DFT results

HSE06+BSE run on trigonal CaPAsO6 [P312, #149] finished: binding energy E_b of the lowest-energy direct exciton = 1.414 eV, E_X (lowest bright state) = 5.361 eV, RI at 589 nm (incl. excitons) = 1.812
HSE06+BSE run on tetragonal YHf2TaO8 [I-4m2, #119] finished: binding energy E_b of the lowest-energy direct exciton = 0.521 eV, E_X (lowest bright state) = 4.208 eV, RI at 589 nm (incl. excitons) = 2.230
HSE06+BSE run on rhombohedral HgHfF6 [R-3, #148] finished: binding energy E_b of the lowest-energy direct exciton = 3.146 eV, E_X (lowest bright state) = 5.111 eV, RI at 589 nm (incl. excitons) = 1.533
HSE06+BSE run on monoclinic Lu2Ti2O7 [C2/m, #12], -1.5% [001] uniaxial strain (remark: doubtful) finished: binding energy E_b of the lowest-energy direct exciton = 1.083 eV, E_X (lowest bright state) = 4.642 eV, RI at 589 nm (incl. excitons) = 2.080